Calculated properties

According to r2SCAN+rVV10, CuGa2AsTe2 (I-4m2) has a volume of the unit cell of 304.4 Å³ and a number of formula units Z of 2.

According to MACE-MPA-0+D3(BJ) (machine-learned potential), Cu2K2Cs8O4TeS (No. 139) has a volume of the unit cell of 1239 Å³ and a number of formula units Z of 2.

According to LDA, GeZn2PSb (No. 99) has a volume of the unit cell of 103.9 Å³ and a number of atoms in the cell of 5.

At the r2SCAN level, Pb2Mg2CsAs3 (No. 47) shows a volume of the unit cell (8 atoms) of 253.2 Å³.

According to AM05, Nb2K3AsSe11 (No. 9) has a volume of the unit cell of 1955 Å³, a number of atoms in the cell of 68 and a volume per atom of 28.75 Å³.

According to PW91, Al2CuTi (No. 123) has a volume of the unit cell of 59.20 Å³ and a number of formula units Z of 1.

At the WC level, Sr2CoZnO2S2 (P3m1) shows a volume of the unit cell of 146.2 Å³, a number of formula units Z of 1 and a volume per atom of 18.27 Å³.

At the rev-vdW-DF2 level, Tl2GeBr6 (No. 164) shows a volume of the unit cell (9 atoms) of 276.9 Å³.

At the r2SCAN level, NaRbCsAs (No. 186) shows a volume of the unit cell (8 atoms) of 307.1 Å³.

According to r2SCAN, Cs2PdI2Cl4 (I4/mmm) has a volume of the unit cell (18 atoms) of 602.9 Å³.

According to r2SCAN, WSiGe (No. 153) has a volume of the unit cell (Z = 3) of 127.6 Å³ and a volume per atom of 14.18 Å³.

According to r2SCAN, La3Zn3Ge2SbO14 (P3) has a volume of the unit cell (Z = 1) of 314.4 Å³ and a volume per atom of 13.67 Å³.

At the HSE06 level, InSc6YN8 (No. 65) shows a volume of the unit cell (32 atoms) of 380.1 Å³.

According to PBE+U, EuGe4Si2 (No. 63) has a volume of the unit cell (Z = 4) of 604.5 Å³ and a volume per atom of 21.59 Å³.

According to PET-OMat-S (machine-learned potential), SnCo4Hf8Sb3 (No. 8) has a volume of the unit cell of 625.1 Å³ and a number of formula units Z of 2.

At the LDA level, ZnPbSSe (P-6m2) shows a volume of the unit cell of 169.5 Å³, a number of atoms in the cell of 8 and a volume per atom of 21.19 Å³.